r²SCAN+rVV10 gives α-HgS a density ρ of 8.11 g/cm³, a formation energy with respect to competing phases of -158 meV per atom and an atomization energy per atom of 2.15 eV atom⁻¹. Experiment gives it a density of 8.1 g/cm³ (trigonal, red, 293 K). Experiment gives HgS (phase not stated) a cohesive energy of 2.04 eV per atom (298 K).